[PBE] PdTe2 (space group Pa-3): unit cell volume = 299.4 Å³, number of formula units Z = 4
[r²SCAN] La4Y3Mg (space group P4/mmm, tetragonal): unit cell volume (Z = 1) = 280.4 Å³
[rigid-ion Morse (force field)] scandium sesquioxide (Sc2O3) (space group R-3c, rhombohedral): unit cell volume (hexagonal axes) = 352.3 Å³, number of atoms in the cell = 30
[r2SCAN+D4] HfRh3 (space group Pm-3m, cubic): unit cell volume = 59.56 Å³, number of formula units Z = 1, volume per atom = 14.89 Å³
[r2SCAN+D4] Bi2SeS2 (space group R-3m, rhombohedral): unit cell volume (hexagonal axes, 15 atoms) = 411.0 Å³
[r²SCAN] HgZn2CdSSe3 (space group Cm): unit cell volume = 397.8 Å³, number of formula units Z = 2, volume per atom = 24.86 Å³
[LDA] WSTe (space group P63mc, hexagonal): unit cell volume = 120.4 Å³, number of formula units Z = 2
[rVV10] HgHI (space group P1, triclinic): unit cell volume (Z = 2) = 180.2 Å³
[SevenNet-l3i5 (machine-learned potential)] rubidium aluminium molybdate (RbAlMo2O8) (space group P-3m1, trigonal): unit cell volume (12 atoms) = 215.5 Å³
[OFR2] AsS2 (space group P-3m1, trigonal): unit cell volume (Z = 1) = 61.04 Å³, volume per atom = 20.35 Å³
[PET-MAD-S 1.6 (machine-learned potential)] Y4Au5In (space group P4/mmm): unit cell volume (Z = 1) = 227.9 Å³
[PBE] LiZnP (space group F-43m): unit cell volume = 189.8 Å³, number of atoms in the cell = 12
[PBEsol] Y3Au4Ga2 (space group C2/m): unit cell volume = 366.4 Å³, number of atoms in the cell = 18
[SevenNet-0 (machine-learned potential)] W3Re (space group Pm-3n): unit cell volume = 129.0 Å³, number of formula units Z = 2
[EAM (force field)] Zr4CoPt (space group I422): unit cell volume (12 atoms) = 234.8 Å³
[HSE06] CuGaSi2As4 (space group I-42m, tetragonal): unit cell volume = 338.2 Å³, number of atoms in the cell = 16